Simulation summary

crystal; symmetry; method; remark; result
tetragonal MoIr3Al2; P4/mmm; MACE-MPA-0 (machine-learned potential); -; "cell volume 84.43 Å³; number of atoms in the cell 6; volume per atom 14.07 Å³"
orthorhombic Zr6TiV3Ag2; Cmcm; r2SCAN; "not the ground state; doubtful"; "cell volume (48 atoms) 952.1 Å³; volume per atom 19.84 Å³"
YAg3Si2; P6/mmm; MACE-MPA-0 (machine-learned potential); -; "cell volume 114.9 Å³; number of atoms in the cell 6; volume per atom 19.14 Å³"
tetragonal Ho2VO4(PO4); I-4m2; r2SCAN; -; "cell volume 299.5 Å³; number of atoms in the cell 24; volume per atom 12.48 Å³"
Cs2SrBrCl3; Pnma; r2SCAN; -; "cell volume 1135 Å³; number of formula units Z 4; volume per atom 40.53 Å³"
KNaLiP7; P212121; r2SCAN; -; "cell volume 1028 Å³; number of atoms in the cell 40"
monoclinic MgBe2Cl6; C2/c; r2SCAN; -; cell volume (Z = 4) 748.4 Å³
Hf2As; P4/nmm; TPSS; -; cell volume (6 atoms) 114.0 Å³
tetragonal BaAu2Ga2; I4/mmm; PBEsol; -; "cell volume (10 atoms) 224.3 Å³; volume per atom 22.43 Å³"
BeHgZn3S3Te2; Cm; HSE06; -; "cell volume 460.4 Å³; number of formula units Z 2"
monoclinic antimony(III) telluride; P21/m; r²SCAN+rVV10; -; "cell volume 344.6 Å³; number of atoms in the cell 10"
orthorhombic WCrB2; Amm2; HSE06; -; "cell volume (8 atoms) 73.90 Å³; volume per atom 9.238 Å³"
tetragonal K3NpF8; I4/mmm; r2SCAN; -; "cell volume 406.8 Å³; number of atoms in the cell 24; volume per atom 16.95 Å³"
orthorhombic zinc metastannate; Ibam; rigid-ion Morse (force field); doubtful: it relaxed to a cell whose proportions differ from the given one's by over 8%; "cell volume 723.5 Å³; number of formula units Z 8; volume per atom 18.09 Å³"
monoclinic Zn4BeO5; P21; r2SCAN; -; cell volume (Z = 4) 424.0 Å³
rhombohedral Pt3SiGe4; R3m; HSE06; -; "cell volume (hexagonal axes) 464.6 Å³; number of formula units Z 3"